Simulation summary

PBEsol+DMFT predicts that the (100) tetragonal Co1 Si1 Sr1 surface [P4/nmm] (3.9 Å thick) has a Sommerfeld coefficient of 4.950 mJ/(mol K²). r2SCAN gives orthorhombic In1 La3 Ni1 Rh2 Sn2 [Amm2] a convex hull distance ΔE_hull of 2 meV per atom, an E_coh of 4.83 eV per atom, a density of states at the Fermi level of 0.70 per eV per atom, an unrenormalized Sommerfeld coefficient γ0 of 14.94 mJ/(mol K²), a ρ of 8.40 g cm⁻³ and a formation energy per atom including spin-orbit coupling of -0.807 eV per atom. r2SCAN predicts that tetragonal La1 Rh1 Ti1 [P4/nmm] has a convex hull distance ΔE_hull of 57 meV per atom, an E_coh of 5.27 eV per atom, a density of states at the Fermi level of 1.10 per eV per atom, an unrenormalized Sommerfeld coefficient γ0 of 7.74 mJ/(mol K²) and a ρ of 7.24 g cm⁻³. r2SCAN predicts that orthorhombic Ru1 Ta4 W3 [Pmmm] has a convex hull distance ΔE_hull of 4 meV per atom, an E_coh of 7.98 eV per atom, a density of states at the Fermi level of 0.40 per eV per atom, an unrenormalized Sommerfeld coefficient γ0 of 7.60 mJ/(mol K²), a ρ of 17.3 g cm⁻³ and a formation energy per atom including spin-orbit coupling of -0.232 eV per atom.